Simulation summary

* La–Hf–O–N glass (28.2 at.% La, 10.4 at.% Hf, 57.7 at.% O and 3.7 at.% N): r2SCAN+rVV10 (remark: a learned potential made the glass) phonon entropy at 300 K 3.03 k_B per atom, zero point energy E_ZP 52.9 meV/atom